Simulation summary

| crystal | symmetry | case | method | remark | result |
|---|---|---|---|---|---|
| GaAlTe3 | Cc | (100)-plane biaxial strain: -2% | HSE12s | - | lowest optical phonon at the zone centre (negative if imaginary) 38.86 cm⁻¹ |
| GaPd2RhSc4 | R-3m | - | DFT (PBEsol) | - | lowest optical phonon at the zone centre (negative if imaginary) 65.43 cm⁻¹ |
| V2Hf2C3N | Pmmm | - | DFT (PBEsol) | - | lowest optical phonon at the zone centre (negative if imaginary) 125.5 cm⁻¹ |
| Ag2Te | P6_3/mmc | - | SG4 | - | lowest optical phonon at the zone centre (negative if imaginary) 15.75 cm⁻¹ |
| ilmenite TiNiO3 | - | +1.5% uniaxial deformation along [1-100] | HSE06 hybrid DFT | not the ground state | lowest optical phonon at the zone centre (negative if imaginary) 188.8 cm⁻¹ |
| LiBiOSe | P4/nmm | -2.25% biaxial strain in the (001) plane, other dimensions held | DFT (PBEsol) | - | lowest optical phonon at the zone centre (negative if imaginary) 69.99 cm⁻¹; mean electronic relative permittivity 8.764; long-wavelength refractive index (mean over directions) 2.960; birefringence (extraordinary less ordinary index) -0.322 |
| Mn2CoPb | F-43m | - | SOGGA | - | lowest optical phonon at the zone centre (negative if imaginary) 159.1 cm⁻¹ |
| VTi4C4 | I4/m | constrained to the Ti4HfC4 lattice | r2SCAN meta-GGA | - | lowest optical phonon at the zone centre (negative if imaginary) 213.5 cm⁻¹ |
| Hf3Fe2Ni | P4/mmm | +1% uniaxial strain along [100] | HSE06 hybrid DFT | - | lowest optical phonon at the zone centre (negative if imaginary) 46.96 cm⁻¹ |
| SnInRhRu | F-43m | - | optB88-vdW | - | lowest optical phonon at the zone centre (negative if imaginary) 127.9 cm⁻¹ |
| Mo2TaTiO6 | R3 | - | r2SCAN meta-GGA | - | lowest optical phonon at the zone centre (negative if imaginary) -126.2 cm⁻¹ |
| InPdTiLi | F-43m | - | BEEF-vdW | - | lowest optical phonon at the zone centre (negative if imaginary) 162.6 cm⁻¹ |
| BaBi2Te4 | R-3m | - | r²SCAN+rVV10 | - | lowest optical phonon at the zone centre (negative if imaginary) 25.24 cm⁻¹ |
| trigonal silver fulminate (AgNCO) | R-3 | - | r2SCAN meta-GGA | - | lowest optical phonon at the zone centre (negative if imaginary) 19.67 cm⁻¹; mean electronic relative permittivity 3.526; long-wavelength refractive index (mean over directions) 1.878; birefringence (extraordinary less ordinary index) 0.359 |
| TiNbSi2 | Amm2 | - | PET-MAD-S 1.6 (machine-learned potential) | - | lowest optical phonon at the zone centre (negative if imaginary) 184.3 cm⁻¹ |
| Mg2Si | Fm-3m | - | N12 | - | lowest optical phonon at the zone centre (negative if imaginary) 271.5 cm⁻¹ |
| Ni6Ru3WMo2 | C2/m | (001)-plane biaxial strain: -3.6% | PET-OMat-S (machine-learned potential) | - | lowest optical phonon at the zone centre (negative if imaginary) 90.54 cm⁻¹ |
| Y4ZnSe7 | Cm | - | PET-OMat-S (machine-learned potential) | - | lowest optical phonon at the zone centre (negative if imaginary) -32.74 cm⁻¹ |
| Hg2Mg2S3Se | R3m | (11-20)-plane biaxial strain: -2% | HSE06 hybrid DFT | - | lowest optical phonon at the zone centre (negative if imaginary) 21.70 cm⁻¹ |
| Ga4Cd3ZnMg4 | P-43m | - | HSE06 hybrid DFT | - | lowest optical phonon at the zone centre (negative if imaginary) 50.38 cm⁻¹ |
| LiHfCu4 | F-43m | - | BLYP | - | lowest optical phonon at the zone centre (negative if imaginary) 96.00 cm⁻¹ |
| rhombohedral In2ZnS4 | R3m | - | PET-OMAD-S+D3(BJ) (machine-learned potential) | - | lowest optical phonon at the zone centre (negative if imaginary) 31.92 cm⁻¹ |
| FeTa5 | P4/mmm | - | EAM (force field) | - | lowest optical phonon at the zone centre (negative if imaginary) 66.30 cm⁻¹ |
| CuIn2 | R-3m | - | r2SCAN meta-GGA | - | lowest optical phonon at the zone centre (negative if imaginary) 55.57 cm⁻¹ |